{"compound": "C14 Mg2Y", "space_group": "#194", "method": "r2SCAN meta-GGA", "unit cell volume [Å³]": 311.7, "number of atoms in the cell": 12}
{"compound": "Al3BN4", "space_group": "#36", "method": "r2SCAN meta-GGA", "unit cell volume [Å³]": 293.3, "number of atoms in the cell": 32}
{"compound": "BiSn2SbSe6", "space_group": "#146", "method": "rev-vdW-DF2", "unit cell volume (hexagonal axes) [Å³]": 865.9, "number of atoms in the cell": 30}
{"compound": "Bi2Sn12CdPtIr11Ni", "space_group": "#156", "method": "r2SCAN meta-GGA", "unit-cell volume (Z = 1) [Å³]": 568.7, "volume per atom [Å³]": 20.31}
{"compound": "Cu5Ru", "space_group": "#65", "method": "MACE-MPA-0 (machine-learned potential)", "unit cell volume (12 atoms) [Å³]": 149.1}
{"compound": "AlGa3N4", "space_group": "#156", "method": "PET-MAD-S 1.6 (machine-learned potential)", "unit cell volume [Å³]": 178.2, "number of formula units Z": 2}
{"compound": "NiTa4", "space_group": "#69", "method": "r2SCAN meta-GGA", "unit cell volume (Z = 4) [Å³]": 331.7}
{"compound": "B1 potassium fluoride", "method": "PET-OMat-S (machine-learned potential)", "cell volume V (8 atoms) [Å³]": 159.4}
{"compound": "Rb2MgTe2O6", "space_group": "#166", "method": "r2SCAN meta-GGA", "cell volume (hexagonal axes) [Å³]": 581.8, "number of atoms in the cell": 33}
{"compound": "B4P2AsSb", "space_group": "#38", "method": "AM05", "cell volume (16 atoms) [Å³]": 215.8, "volume per atom [Å³]": 13.49}
{"compound": "GaPt5P", "space_group": "#123", "method": "DFT (PBEsol)", "cell volume V [Å³]": 104.1, "number of atoms in the cell": 7, "volume per atom [Å³]": 14.87}
{"compound": "NbZr2Te2", "space_group": "#139", "method": "r2SCAN+D3(BJ)", "conventional cell volume [Å³]": 242.5, "number of atoms in the cell": 10, "volume per atom [Å³]": 24.25}
{"compound": "Ge3NbN5", "space_group": "P-3m1", "method": "r2SCAN meta-GGA", "unit cell volume (Z = 2) [Å³]": 221.9, "volume per atom [Å³]": 12.33}
{"compound": "CrMnTl2S4", "space_group": "#70", "method": "r2SCAN+rVV10", "volume of the unit cell (Z = 8) [Å³]": 1588}
{"compound": "CaSrBaSiCl2", "space_group": "#44", "method": "r2SCAN+SOC", "unit cell volume (12 atoms) [Å³]": 386.5, "volume per atom [Å³]": 32.21}
{"compound": "L12 Ni3Ge", "space_group": "Pm-3m", "method": "r2SCAN meta-GGA", "cell volume (Z = 1) [Å³]": 44.08}